DFT results

formula, symmetry, functional, isochoric heat capacity (50 K) [J/(mol K)], isochoric heat capacity (100 K) [J/(mol K)], isochoric heat capacity (200 K) [J/(mol K)], isochoric heat capacity (298 K) [J/(mol K)], isochoric heat capacity (600 K) [J/(mol K)], isochoric heat capacity (1000 K) [J/(mol K)], measured
WNiP2, P63/mmc, DFT-r2SCAN, 14.8, 41.6, 73.6, 86.4, 96.0, 98.4, -
Cr₄CoAgSe₈, "F4̄3m, no. 216", DFT-r2SCAN, 97, 218, 305, 328, 344, 347, -
barylite-2O Be₂BaSi₂O₇, -, DFT-r2SCAN, 26, 65, 132, 182, 256, 282, -
SrAg2GeS4, I222, DFT-r2SCAN, 76.8, 127.2, 170.4, 184.8, 195.2, 198.4, -
HfFeGe, P-62m, DFT-r2SCAN, 18.6, 45.3, 64.8, 69.9, 73.5, 74.4, -
PdMnO₄, "C2/m, no. 12", r2SCAN+U+rVV10, 9.6, 28.2, 73.2, 103.8, 135.6, 144.6, -
Mn7F16, R-3, r2SCAN+U, 99, 251, 428, 497, 552, 566, -
Zn₂TeO₅, "C2/c, no. 15", DFT-r2SCAN, 25.6, 65.6, 120.8, 151.2, 184.0, 193.6, -
AgZnCr4S8, F-43m, DFT-r2SCAN, 59, 161, 274, 311, 339, 346, -
TiNaKO₃, "C2/c, no. 15", DFT-r2SCAN, 22.2, 57.6, 99.0, 119.4, 140.4, 145.8, -
Sc2Se3, R-3, DFT-r2SCAN, 36.0, 80.5, 110.0, 117.5, 123.0, 124.0, -
CaRhTeO6, P312, DFT-r2SCAN, 20.7, 62.1, 126.9, 165.6, 206.1, 217.8, -
Ag2HgGeTe4, I-4, r2SCAN+rVV10, 108.0, 161.6, 188.0, 194.4, 198.4, 199.2, -
NiSO₄·H₂O, "C2/c, no. 15", r2SCAN+U, 17.1, 49.5, 95.4, 125.1, 172.8, 196.2, "heat capacity = 160 J/(mol K) for NiSO4(H2O) (289 to 373 K, mean over 16-100 C)"
Cd₂MgS₃, "Imm2, no. 44", DFT-r2SCAN, 43.2, 81.6, 123.0, 136.2, 145.8, 148.2, -
Hg₃Bi₂S₂Cl₈, "C2/m, no. 12", r2SCAN+rVV10, 164, 264, 334, 356, 369, 372, -
monolithium phosphate (LiH2PO4), "Pna2₁, no. 33", DFT-r2SCAN, 16.8, 39.2, 76.8, 104.8, 150.4, 172.8, -
RbLi₆B₂O₆F, "Pnma, no. 62", DFT-r2SCAN, 40, 101, 203, 267, 349, 378, -
GaZn₃B₆PO₁₂, "R3m, no. 160", DFT-r2SCAN, 32, 106, 228, 327, 476, 534, -
InMnZnS₄, "Imma, no. 74", DFT-r2SCAN, 40.6, 95.9, 144.9, 160.3, 170.8, 172.9, -
Sc2SeS2, Immm, DFT-r2SCAN, 25.5, 65.5, 102.5, 113.5, 122.0, 123.5, -
BiSiSe₃, "R3̄, no. 148", r2SCAN+rVV10, 50.0, 83.5, 107.0, 115.5, 122.0, 124.0, -
C₈H₁₆Ba₂O₁₄, "P1̄, no. 2", r2SCAN+rVV10, 104, 224, 368, 472, 676, 804, -
double perovskite AlNaK₂H₆, -, DFT-r2SCAN, 29, 69, 109, 138, 197, 226, -